Computed values

Within r2SCAN, static, by perturbation theory, Rb₆HgS₄ in P6₃mc, #186 is found to have a maximum static nonlinear optical coefficient d over all directions for parallel polarisations of 2.38 pm/V and a static Kurtz–Perry coefficient dKP of 0.97 pm/V.